Calculated properties

Task: estimate the r2SCAN result for rhombohedral SrMg2AgAu4 (space group R-3m).
Answer: energy above the convex hull 99 meV per atom, E_coh 3.23 eV per atom, density of states at the Fermi level 0.33 per eV per atom, bare electronic specific heat coefficient γ 6.24 mJ/(mol K²), density 10.03 g/cc and formation energy per atom including spin-orbit coupling -0.503 eV per atom

Q: What does r2SCAN give for tetragonal Sc2Pt4ZnSi3 (space group P-4m2)?
A: The energy above the convex hull is 90 meV per atom, the E_coh is 5.60 eV per atom, the density of states at the Fermi level is 0.58 per eV per atom, the bare electronic specific heat coefficient γ is 13.6 mJ/(mol K²), the density is 10.34 g/cc and the formation energy per atom including spin-orbit coupling is -0.966 eV per atom.

Q: What does r2SCAN+rVV10 give for amorphous 47.3ZnO·22.9Al2O3·19.8In2O3·9.9Ga2O3 (remark: a learned potential made the glass)?
A: The phonon entropy at 300 K is 2.36 k_B per atom and the zero point energy E_ZP is 70.6 meV per atom.

Q: What does PBEsol+DMFT give for a (101)-oriented surface of tetragonal Ti3Pd2 (space group P4/mmm) (t_film = 5.6 Å)?
A: The electronic specific-heat coefficient γ is 32.925 mJ/(mol K²).

Q: What does r2SCAN give for ScCuAu4Zn2 (space group R-3m)?
A: The energy above the convex hull is 69 meV per atom, the E_coh is 3.45 eV per atom, the density of states at the Fermi level is 0.32 per eV per atom, the bare electronic specific heat coefficient γ is 5.92 mJ/(mol K²), the density is 13.13 g/cc and the formation energy per atom including spin-orbit coupling is -0.389 eV per atom.

Q: What does PBEsol+DMFT give for a (0001)-oriented surface of hexagonal RhNi3 (space group P6_3/mmc) (t_film = 8.2 Å)?
A: The electronic specific-heat coefficient γ is 59.84 mJ/(mol K²).

Task: estimate the r2SCAN result for rhombohedral Ba6Rh2PtAu (space group R3).
Answer: energy above the convex hull 68 meV per atom, E_coh 3.64 eV per atom, density of states at the Fermi level 0.68 per eV per atom, bare electronic specific heat coefficient γ 16.0 mJ/(mol K²), density 6.10 g/cc and formation energy per atom including spin-orbit coupling -0.397 eV per atom

Q: What does r2SCAN give for hexagonal La6CoGa2 (space group P-62m)?
A: The energy above the convex hull is 67 meV per atom, the E_coh is 4.06 eV per atom, the density of states at the Fermi level is 1.24 per eV per atom, the bare electronic specific heat coefficient γ is 26.28 mJ/(mol K²) and the density is 6.69 g/cc.